Task: estimate the r2SCAN result for InGa3As2SbP (Pm).
Answer: lowest Γ-point phonon frequency excluding acoustic modes (imaginary reported as negative) 44.48 cm⁻¹

Task: estimate the HSE06 result for orthorhombic Ag2NiF4 (Pbam).
Answer: calculated minimum direct band gap 2.85 eV

Task: estimate the r2SCAN+rVV10 result for 6H-CdI2 (P3m1) (at 300 K).
Answer: percentage ratio of third-order to harmonic forces under classical thermal sampling 25, percentage of the inverse lifetime of heat-carrying phonons due to four-phonon collisions 10 and percent of lattice heat conduction due to interband phonon tunneling 10

Q: What does r2SCAN give for tetragonal Y4Ir (I4/m)?
A: The plasma frequency is 2.09 eV, the Fermi velocity vF (rms) is 2.30 ×10⁵ m/s, the ρλ is 30.6 ×10⁻¹⁶ Ω m², the ωp,min is 1.58 eV, the largest principal value of ωp is 2.85 eV and the ρλ product along the best axis is 19.1 ×10⁻¹⁶ Ω m².